r2SCAN meta-GGA run on Chevrel-phase YMo6S8 finished: distance to the convex hull = 0.0 meV atom⁻¹, cohesive energy of the solid = 5.17 eV/atom, N(E_F) = 0.37 per eV per atom, bare Sommerfeld coefficient = 13.2 mJ/(mol K²), mass density = 5.60 g/cc